Computed values

crystal & space group & system & functional & result \\
\hline
MgCaSrP$_2$ & Cmc2$_1$ & conduction electrons & r²SCAN + spin-orbit coupling & peak thermoelectric power factor per relaxation time at 300 K for a thermopower magnitude of 100 μV/K or more 3.7 ×10¹⁰ W/(m K² s); peak thermoelectric power factor per relaxation time at 600 K for a thermopower magnitude of 100 μV/K or more 10 ×10¹⁰ W/(m K² s); peak thermoelectric power factor per relaxation time at 900 K for a thermopower magnitude of 100 μV/K or more 23 ×10¹⁰ W/(m K² s) \\
NaAlH4 & I41/a & electrons & HSE06 + spin-orbit coupling & peak thermoelectric power factor per relaxation time at 300 K for a thermopower magnitude of 100 μV/K or more 22 ×10¹⁰ W/(m K² s) \\